Calculations on wurtzite MgTe (1 GPa) with DFT-PBEsol (remark: without LO-TO splitting) yield a highest phonon wavenumber at q = 0 (without LO–TO splitting) of 270 cm^-1.